Calculated properties

- YAg2 (I4/mmm): r²SCAN average Bader volume of Y 15.7 Å3, average Bader volume of Ag 24.0 Å3
- CaBiInCl6 (P-31c): r²SCAN+rVV10 average Bader volume of Ca 13.2 Å3, average Bader volume of Bi 20.4 Å3, average Bader volume of In 31.4 Å3, average Bader volume of Cl 35.3 Å3
- Ca5Sn3O (I4/mcm): r²SCAN average Bader volume of Ca 15.8 Å3, average Bader volume of Sn 52.2 Å3, average Bader volume of O 17.7 Å3
- tetragonal Y2RhPd (P4/mmm): r²SCAN average Bader volume of Y 15.0 Å3, average Bader volume of Rh 26.8 Å3, average Bader volume of Pd 25.8 Å3
- tetragonal RbCrF3 perovskite: r²SCAN+U average Bader volume of Rb 23.4 Å3, average Bader volume of Cr 10.3 Å3, average Bader volume of F 14.3 Å3
- trigonal MnPdIrO6 (P-31c): r²SCAN+U average Bader volume of Mn 8.9 Å3, average Bader volume of Pd 10.7 Å3, average Bader volume of Ir 10.8 Å3, average Bader volume of O 11.2 Å3
- monoclinic TiSbS2 (C2/c): r²SCAN average Bader volume of Ti 9.0 Å3, average Bader volume of Sb 28.5 Å3, average Bader volume of S 23.4 Å3
- rhombohedral RaB2H6 (R3m): r²SCAN+rVV10 average Bader volume of Ra 30.9 Å3, average Bader volume of B 5.2 Å3, average Bader volume of H 10.4 Å3
- tetragonal ScHfZr2N (P4/mmm): r²SCAN average Bader volume of Sc 13.2 Å3, average Bader volume of Hf 24.2 Å3, average Bader volume of Zr 21.7 Å3, average Bader volume of N 13.4 Å3
- orthorhombic CaPtSn (Pnma): r²SCAN average Bader volume of Ca 13.8 Å3, average Bader volume of Pt 29.9 Å3, average Bader volume of Sn 23.5 Å3
- Zr2Pd2GaBi (I-42d): r²SCAN average Bader volume of Zr 15.6 Å3, average Bader volume of Pd 23.2 Å3, average Bader volume of Ga 19.9 Å3, average Bader volume of Bi 28.7 Å3
- tetragonal Zr2TiNi2 (P4/mbm): r²SCAN average Bader volume of Zr 15.0 Å3, average Bader volume of Ti 15.1 Å3, average Bader volume of Ni 19.2 Å3